First-principles data

With r2SCAN, we obtain for Be2Al2Si2P3N3 (space group P1) a long-wavelength refractive index (mean over directions) of 2.757.